First-principles data

formula & space group & system & functional & remark & formation energy ΔEf with the Fermi level at the center of the bandgap [eV] \\
\hline
TmOI & P4/nmm & point defect Cl_O, growth conditions most conducive to defect formation & r2SCAN+rVV10 with HSE06 band edges & further charges may be stable & 1.28 \\